tetragonal Pt9SbY2 in P4/mmm by DFT (r2SCAN) => dip position in the reflection spectrum 660 nm, reflectivity at the dip 51 %